LaBi2Te4I (R3m, rhombohedral) by HSE06 with spin-orbit coupling -> HSE06 Rashba coefficient α_R at the CBM 3.55 eV Å, HSE06 overall share of conduction-band-edge spins along a single axis 50 %, E_g^dir − E_g (HSE06+SOC) 0.00 eV, overall single-axis fraction of the VBM spin texture (HSE06) 50 %, ΔE_valley (VBM, HSE06) 0.000 meV